DFT results

Calculations on a sheet of ZrMoSe2Te2 (space group Pm) (2L) with DFT-r2SCAN yield a work function φ of 4.98 eV. Calculations on the (1 0 0) face of YH (space group P4_2/mmc) with r2SCAN+rVV10 yield a work function φ of 2.79 eV. Calculations on the (11-20) face of ZnSnAsSb (space group R3m) (6.4-Å-thick slab) with DFT-r2SCAN yield a work function φ of 5.04 eV. Calculations on a Sc atom occupying a W lattice site (Sc_W) in a sheet of WTe2 (1 in every 12 substituted) with DFT-PBE yield a work function φ of 4.65 eV. With DFT-PBE, we obtain for the (11-20) surface of TaN (space group P-6m2) (7.3 Å film) a work function φ of 4.42 eV. In experiments on TaN (phase not stated), the work function is 4.3 eV (film, approximate, gate metal). Calculations on a (001) film of LuS (~11 Å thick, outermost Lu replaced by Y) with DFT-PBEsol yield a work function φ of 2.51 eV. With DFT-r2SCAN, we obtain for the (310) surface of IrBe (space group Pm-3m) a work function φ of 4.73 eV. With DFT (LDA), we obtain for a sheet of WHfS3Se (remark: doubtful) a work function φ of 6.21 eV. With DFT-PBE, we obtain for the (1 1 0) face of L10 TiAl (10.0-Å-thick slab) a work function φ of 4.04 eV. With DFT (LDA), we obtain for the (11-20) face of NiAl6 (space group R-3m) (5.6-Å-thick slab) a work function φ of 4.26 eV. With DFT-r2SCAN, we obtain for a sheet of TaSnSe4 (space group P2/m) (1 layer) a work function φ of 5.35 eV. With DFT (LDA), we obtain for a sheet of Hf2ZrSe4Te2 (space group C2/m) (2 layers) a work function φ of 5.24 eV. Calculations on the (11-20) face of FeCoSi4 (space group R-3m) (7.6-Å-thick slab) with DFT (LDA) (remark: doubtful) yield a work function φ of 5.07 eV. Calculations on the (0 0 1) face of LaNi2Si2 (space group I4/mmm) (spin polarisation off) with DFT-r2SCAN yield a work function φ of 1.73 eV. Calculations on the (1 1 1) face of ThRh3 (space group Pm-3m) with DFT-PBE yield a work function φ of 3.88 eV. With DFT-PBEsol, we obtain for a (0001) film of ScCd3 (~10 Å thick, outermost Cd replaced by Mg) a work function φ of 3.84 eV.